formula, symmetry, system, functional, volume per atom [Å³ per atom]
AlB7N8, P3m1, -1% biaxial strain in the (0001) plane, GFN1-xTB (tight binding), 6